Calculated properties

- Sr2Mg2Zn3 in C2/m: r2SCAN meta-GGA Sr-site Vzz 2.77 ×10²¹ V/m², EFG asymmetry parameter η at the Sr site 0.18, magnitude of e²qQ/h at the Sr site 20.4 MHz, highest pure quadrupole resonance frequency of strontium 3.40 MHz, Mg-site Vzz -0.80 ×10²¹ V/m², EFG asymmetry parameter η at the Mg site 0.85
- Zr3Zn2 in C2/m: r2SCAN meta-GGA optical absorption per unit volume of a small spherical particle in water between 400 and 700 nm 13 μm²/μm³, optical absorption per unit volume of a small spherical particle in water between 700 and 1350 nm 4.7 μm²/μm³
- Rh3InSnSe2 in R-3m: r2SCAN meta-GGA real part of the relative permittivity at 633 nm 0.09, imaginary part of the relative permittivity at 633 nm 17
- RbLiZnF6 in P312: r2SCAN meta-GGA enthalpy of formation -2.15 eV atom⁻¹
- low-temperature Mn4Al11, (031) surface: r2SCAN meta-GGA surface energy per unit area 1.54 J m-2
- Na2Li2PaSe4 in C2/m: HSE06 hybrid DFT computed energy gap 2.11 eV
- LaMgPH2 in P4mm: r²SCAN shifted to the HSE06 gap long-wavelength refractive index 2.77, high-frequency dielectric constant 7.65, refractive index at 589 nm 3.31, birefringence in the long-wavelength limit 0.403, refractive-index anisotropy at 589 nm 0.760, optical absorption edge at 1 μm⁻¹ (direct transitions only) 1.91 eV
- chalcopyrite ZnGeP2: r²SCANh, of the electrons alone, at long wavelengths double refraction 0.032, real part of the refractive index 3.125; vs measured: size of the birefringence 0.04 (chalcopyrite, approximate), refractive index 3.14 (at 2300 nm)
- wurtzite AlN in P63mc, Mg on Al's site next to Zr on Al's site: HSE06 hybrid DFT pair binding energy for Mg(Al)[0] + Zr(Al)[+1] ⇌ (Mg(Al)-Zr(Al))[+1] (energy cost of separating the pair) 0.18 eV, pair binding energy for Mg(Al)[-1] + Zr(Al)[+1] ⇌ (Mg(Al)-Zr(Al))[0] (energy cost of separating the pair) 0.62 eV, pair binding energy for Mg(Al)[-1] + Zr(Al)[0] ⇌ (Mg(Al)-Zr(Al))[-1] (energy cost of separating the pair) 0.16 eV
- Na2Cu2ZrTe4 in C2/m: DFT-LDA electronic DOS in a window of about ±0.2 eV centered on the Fermi energy 0.145 states/eV per atom
- In4GeS4 in Pa-3: r2SCAN meta-GGA bulk modulus K 33 GPa
- Pt8Al in I4/mmm, -2% uniaxial strain along [001]: DFT (PBEsol) electronic DOS in a window of about ±0.2 eV centered on the Fermi energy 0.914 states/eV per atom, strain energy per atom 2.670 meV per atom, axial stress under uniaxial loading (tensile positive) -2.825 GPa
- Na3YPa2Te6 in C2/m: r²SCAN+rVV10 average Na Bader charge 0.85 e, average Y Bader charge 1.79 e, average Pa Bader charge 1.74 e, average Te Bader charge -1.30 e
- Ho2Mg3Ni2 in Cmmm: Meep, on r²SCAN image contrast of the mask's dense lines 94.8 %, reticle-induced offset in best focus between two pitches 18.0 nm
- β-Li3PO4 in Pmn2_1: r2SCAN meta-GGA max. phonon frequency 1138 cm^-1, highest Γ-point LO phonon wavenumber 1138 cm^-1, arithmetic mean of the phonon frequencies 499 cm^-1, Debye temperature from the first moment of the phonon density of states 957 K, widest gap in the phonon density of states 271 cm^-1, zero-point energy 92.7 meV per atom
- LaNiO2(O2) in P-1, at T = 600 K: r²SCAN+U lattice thermal conductivity (kL) 3.6 W/mK, lattice thermal conductivity κl in the absence of isotopic disorder 3.6 W/mK, lattice thermal conductivity at a grain size of 100 nm 2.9 W/mK, lattice thermal diffusivity 1.2 mm²/s, CV per unit volume 2.98 MJ/(m³ K), anharmonic phonon linewidth as a percentage of phonon frequency (weighted by heat capacity) 5.7